{"compound": "monoclinic MgCuKS2", "space_group": "P2/c, No. 13", "method": "DFT-r2SCAN", "volume of the unit cell (Z = 2) [Å³]": 236.1}